Calculations on LaTaO4 in P2/c with r²SCAN yield a shear modulus of 63.0 GPa, a Young's modulus of 165 GPa, a Poisson ratio of 0.31, a density of 7.69 g/cm³, a hydrostatic bulk modulus of 142 GPa and a universal anisotropy index of 0.36.

With r²SCAN, we obtain for Fe9 Ge2 Zn1 in I4/mmm a shear modulus of 45 GPa.